Computed values

FeB [Pnma] by r²SCAN → total magnetic moment per formula unit 1.78 μ_B
β-BiFeO3 [Pnma] by r²SCAN → total magnetic moment per formula unit 0.00 μ_B
YbPtF6 [R-3] by r²SCAN → total magnetic moment per formula unit 0.00 μ_B
CaGe4 [P-3m1] by r²SCAN → total magnetic moment per formula unit 0.00 μ_B
CaBe2P2 [P-3m1] by r²SCAN → total magnetic moment per formula unit 0.00 μ_B
Y2Pd3ZnSi2 [P21] by r²SCAN → total magnetic moment per formula unit 0.00 μ_B
PaNF2 [Cmcm] by r²SCAN+rVV10 → total magnetic moment per formula unit 0.00 μ_B
TiFeSn [F-43m] by r²SCAN (remark: the magnetic order is undecided) → total magnetic moment per formula unit 1.6 μ_B